Computed values

| Compound | Space group | Case | Theory | Remark | net magnetic moment μ [Bohr magnetons per atom] |
|---|---|---|---|---|---|
| Cr2Se3 | Pbcn | - | r2SCAN+rVV10 | - | 1.20 |
| CuMoC₂O₄NH₅ | #2 | - | r²SCAN | - | 0.00 |
| Be4TeO7 | P63mc | - | r²SCAN | - | 0.00 |
| FeHfF₆ | #71 | - | r2SCAN+U | - | 0.00 |
| VCu₈ | #139 | on the lattice of VRh8 | WC | - | 0.33 |
| Cu₃VTe₂S₂ | #35 | - | r2SCAN+rVV10 | - | 0.00 |
| cubic Pu₃Ga | - | - | r²SCAN | - | 4.37 |
| Tl₂CaCoF₆ | #166 | - | r2SCAN+U | - | 0.30 |
| YNiRuIrPdZn | #8 | - | r²SCAN | the magnetic order is undecided | 0.03 |
| Zr26Pd27Sn27 | F-43m | - | r²SCAN | - | 0.00 |
| Ba₃Ag₂Ge₄ | #12 | - | r²SCAN | - | 0.04 |
| CuIr2O5 | P63/mmc | - | r²SCAN | the magnetic order is undecided | 0.29 |